| formula | symmetry | functional | remark | total magnetic moment per formula unit [μB] |
|---|---|---|---|---|
| Cs4PtAu3 intermetallic | #12 | DFT-PBEsol | - | 0.00 |
| Mn2In2Ti4N5 (manganese indium titanium nitride) | #164 | DFT-r2SCAN | - | 0.00 |
| HfTi2Cr2N5 | R-3m | DFT (LDA) | not the ground state | 4.49 |
| V2Pd2GeSi | Pmc21 | PBEsol+SOC | another spin order may be lower | 1.86 |
| TlAg3Te2 (thallium silver telluride) | #59 | DFT-PBE | - | 0.00 |
| rorisite (CaClF) | P4/nmm | DFT-r2SCAN | - | 0.00 |
| KBaMo2O6 | F-43m | PBE+U | - | 0.00 |
| Ca6P2NS | #14 | DFT-r2SCAN | - | 1.0 |
| BeTa2O6 (beryllium tantalum oxide) | #136 | DFT-r2SCAN | - | 0.00 |
| ZrO(NO3)2 (zirconium dinitrate oxide) | #60 | r2SCAN+rVV10 | - | 0.00 |
| KMnVF6 | P312 | DFT-PBEsol | another spin order may be lower | 7.00 |
| α-diarsenic tritelluride | - | rev-vdW-DF2 | - | 0.00 |
| Cu3ZnTe4 (copper zinc telluride) | #8 | r2SCAN+rVV10 | - | 0.00 |
| WMn3B4 (tungsten manganese boride) | #6 | DFT-r2SCAN | - | 7.18 |
| Sr2AuP2 (strontium gold phosphide) | #194 | DFT-PBE | - | 0.00 |
| V2MoO7 (vanadium molybdenum oxide) | #2 | HSE06+D3 | - | 0.00 |
| TiMoCo10 intermetallic | #148 | DFT-PBEsol | another spin order may be lower | 10.02 |
| SrCaSi2N4 | #4 | DFT-r2SCAN | - | 0.00 |
| Mg2CrTaN4 (magnesium chromium tantalum nitride) | #10 | DFT-r2SCAN | - | 0.00 |
| Zr3CuGa3 intermetallic | #63 | DFT-r2SCAN | - | 0.00 |
| K2PtO3 (potassium platinum oxide) | #12 | DFT-r2SCAN | - | 0.00 |
| CrAl2Mo2C5 | R3m | DFT-PBEsol | another spin order may be lower | 0.61 |
| Ca2MgWO6 | P21/c | DFT-HSE06 | - | 0.00 |
| PbOs2O6 (lead osmium oxide) | #162 | DFT-r2SCAN | - | 0.00 |
| La2ZnGaC2 | Cm | DFT-r2SCAN | - | 0.00 |
| HfCoRuSn intermetallic | #216 | DFT-r2SCAN | - | 0.00 |
| Cu3Fe8GeO16 | #115 | r2SCAN+U | the magnetic order is undecided | 1.00 |
| CsAsSeS5 | #31 | r2SCAN+rVV10 | - | 0.00 |
| ScPtSn | P-62c | r2SCAN+rVV10 | - | 0.00 |
| RuZn6 | Fm-3m | DFT-r2SCAN | - | 0.00 |
| WV3O8 (tungsten vanadium oxide) | #12 | BLYP | another spin order may be lower | 4.96 |
| VMoF6 (vanadium molybdenum fluoride) | #148 | HISS | - | 5.00 |